DFT results

orthorhombic Si3GeSn2 in Imm2 was studied in DFT-PBE, where its cell volume V (12 atoms) equals 311.6 Å³.
cubic MgZnSc4O8 in F-43m was studied in DFT-PBEsol, where its unit cell volume equals 663.3 Å³ and its number of formula units Z equals 4.
Within DFT-r2SCAN, trigonal Cu5Pt7 in P3m1 is found to have a unit-cell volume of 168.9 Å³ and a number of atoms in the cell of 12.
Within PET-OMAD-S (machine-learned potential), antifluorite dimagnesium silicide is found to have a unit cell volume (Z = 4) of 252.7 Å³ and a volume per atom of 21.06 Å³.
Within DFT-PBEsol, Mn3Sn in P63/mmc is found to have a conventional cell volume of 106.0 Å³, a number of atoms in the cell of 8 and a volume per atom of 13.25 Å³.
Within DFT-PBE, tetragonal In2GaAlSb4 in P-4m2 is found to have a unit-cell volume (8 atoms) of 265.6 Å³.
CrB-type vanadium monoboride was studied in PET-OMAD-S (machine-learned potential), where its volume of the conventional unit cell equals 70.89 Å³ and its number of formula units Z equals 4.
Within DFT-r2SCAN, monoclinic LuScAl2O6 in P2_1/m is found to have a cell volume (20 atoms) of 192.4 Å³.
Within r2SCAN+rVV10, tetragonal Ba2SiAs4 in I-42d is found to have a unit cell volume (28 atoms) of 800.5 Å³ and a volume per atom of 28.59 Å³.
Within DFT-r2SCAN, monoclinic TlMgInI2Br4 in C2 is found to have a conventional cell volume of 653.5 Å³, a number of atoms in the cell of 18 and a volume per atom of 36.30 Å³.
orthorhombic PtCu2Al3 in Fmm2 was studied in MACE-MPA-0 (machine-learned potential), where its cell volume equals 344.9 Å³ and its number of atoms in the cell equals 24.
Within PET-OMAD-S (machine-learned potential), monoclinic NbPt4Pd2 in C2/m is found to have a unit-cell volume of 210.8 Å³, a number of formula units Z of 2 and a volume per atom of 15.06 Å³.
chalcopyrite AgGaSe2 in I-42d was studied in r2SCAN+rVV10, where its unit cell volume (16 atoms) equals 391.5 Å³ and its volume per atom equals 24.47 Å³.
Y3Pd3Al2Cd in Amm2 was studied in DFT-PBEsol, where its unit cell volume (Z = 2) equals 357.8 Å³.
Within DFT-r2SCAN, orthorhombic CaPdZn in Pnma is found to have a volume of the unit cell of 239.3 Å³ and a number of atoms in the cell of 12.
tetragonal In2Sc2Zr in I4/mmm was studied in r2SCAN+SOC, where its volume of the unit cell (10 atoms) equals 234.5 Å³.
Within DFT-r2SCAN, orthorhombic ZrCuZn5 in Pnma is found to have a unit cell volume of 411.6 Å³, a number of formula units Z of 4 and a volume per atom of 14.70 Å³.
Within DFT-r2SCAN, purple plague (gold dialuminide) is found to have a unit-cell volume (Z = 4) of 216.6 Å³.
Within r2SCAN+rVV10, orthorhombic tetraphosphorus trisulfide in Pnma is found to have a cell volume of 681.0 Å³ and a number of atoms in the cell of 28.
SiO2 in I-4 was studied in DFT-PBEsol, where its unit cell volume (Z = 8) equals 388.1 Å³ and its volume per atom equals 16.17 Å³.
Within MACE-MPA-0 (machine-learned potential), orthorhombic La2NiCu in Amm2 is found to have a unit cell volume (8 atoms) of 192.7 Å³.
rhombohedral barium diiodide in R-3m was studied in optB88-vdW, where its unit-cell volume (hexagonal axes) equals 886.5 Å³ and its number of formula units Z equals 6.
monoclinic Cu2Ge2AsP3 in C2 was studied in DFT-r2SCAN, where its unit cell volume equals 307.0 Å³, its number of formula units Z equals 2 and its volume per atom equals 19.19 Å³.
tetragonal MgAg2TiSe4 in I-4 was studied in DFT-r2SCAN, where its cell volume V equals 417.1 Å³ and its number of formula units Z equals 2.
Within DFT-r2SCAN, HfNb2MoC4 in C2/m is found to have a volume of the conventional unit cell of 180.6 Å³ and a number of formula units Z of 2.
monoclinic KSbBr4 in C2/m was studied in SevenNet-0+D3(BJ) (machine-learned potential), where its unit-cell volume (Z = 2) equals 409.3 Å³ and its volume per atom equals 34.11 Å³.
tetragonal zirconium orthogermanate in I4_1/amd was studied in DFT-r2SCAN, where its unit-cell volume (24 atoms) equals 283.5 Å³.
Within DFT-r2SCAN, tetragonal Fe4MnRuPt4Ni2 in P4mm is found to have a unit cell volume (12 atoms) of 160.9 Å³.
Within SevenNet-0 (machine-learned potential), monoclinic Ba2Au2Sn in C2/c is found to have a volume of the unit cell of 632.4 Å³ and a number of formula units Z of 4.
triclinic (H3O)(HF)3F in P-1 was studied in r2SCAN+rVV10, where its unit cell volume equals 177.1 Å³ and its number of atoms in the cell equals 22.
Kr in P63/mmc was studied in r2SCAN+D3(BJ), where its volume of the conventional unit cell equals 92.67 Å³, its number of atoms in the cell equals 2 and its volume per atom equals 46.34 Å³.
bcc elemental chromium was studied in MS2, where its unit cell volume equals 22.17 Å³ and its number of atoms in the cell equals 2.